DFT results

At the r2SCAN+rVV10 level, KRuF6 in R-3m shows a total magnetic moment per atom of 0.00 μ_B/atom.